## C₇H₆Bi₂ (space group P2₁, #4)
HSE06+D3 results
cell volume: 441.6 Å³
number of atoms in the cell: 30

## Rh-Cu-Al compound RhCu₂Al₃ (space group P-3m1, #164)
r²SCAN results
cell volume V: 78.24 Å³
number of atoms in the cell: 6
volume per atom: 13.04 Å³

## ZrHfBCl₂ (space group P3m1, #156)
r2SCAN+rVV10 results
unit cell volume (Z = 1): 94.60 Å³

## zirconium mercury sulfide ZrHgS₂ (space group R-3m, #166)
PBEsol results
remark: doubtful: it relaxed to a cell whose proportions differ from the given one's by over 8%
cell volume V (hexagonal axes): 282.3 Å³
number of atoms in the cell: 12
volume per atom: 23.53 Å³

## K-Cd-Bi compound KCd₂Bi₂ (space group P4/nmm, #129)
r2SCAN+rVV10 results
volume of the unit cell: 320.5 Å³
number of formula units Z: 2
volume per atom: 32.05 Å³

## Hf-Ga compound Hf₂Ga (space group I4/mcm, #140)
r²SCAN results
cell volume (Z = 4): 233.8 Å³

## CsCl-type RhSc
HSE06 results
volume of the conventional unit cell: 32.94 Å³
number of atoms in the cell: 2

## rubidium sodium tantalum oxide RbNaTa₄O₁₂ (space group F-43m, #216)
PBEsol results
unit-cell volume: 1147 Å³
number of formula units Z: 4